Ag₄SrGe₃ (P4/mmm) by HSE12s+SOC => cell volume V 168.3 Å³, number of atoms in the cell 8, volume per atom 21.04 Å³
AgCu₃Au₄Sc₄ (I4mm) by DFT (PBEsol) => unit cell volume 400.2 Å³, number of atoms in the cell 24
K2PdPt2Te4 (Fmmm) by PET-OMAD-S (machine-learned potential) => volume of the unit cell 1078 Å³, number of formula units Z 4, volume per atom 29.95 Å³
AgTiO2F (I4/mcm) by optB86b-vdW => unit-cell volume 230.8 Å³, number of formula units Z 4
AlInN₂ (Pna2₁) by HSE06 hybrid DFT => unit cell volume 202.2 Å³, number of formula units Z 4
TcMo₃N₄ (P6₃mc) by r2SCAN meta-GGA => unit cell volume 159.4 Å³, number of atoms in the cell 16, volume per atom 9.960 Å³
V(BF4)F (C2/c) by r²SCAN+U => cell volume V 367.4 Å³, number of formula units Z 4, volume per atom 13.12 Å³
ZrCo₂Ge₂ (I4/mmm) by r2SCAN meta-GGA => unit-cell volume (10 atoms) 143.7 Å³
Ti₂C (P3̄m1) by LAK => volume of the conventional unit cell (3 atoms) 40.90 Å³
Bi₃AlIn₂ (Cm) by HSE06 hybrid DFT => volume of the unit cell (12 atoms) 340.7 Å³, volume per atom 28.39 Å³
ordered Hf₀.₅Zr₀.₅O₂ (P4/mmm) by DFT (PBEsol) => unit cell volume (6 atoms) 64.14 Å³
IrRu (P3̄m1) by SevenNet-0 (machine-learned potential) => unit cell volume 56.92 Å³, number of atoms in the cell 4, volume per atom 14.23 Å³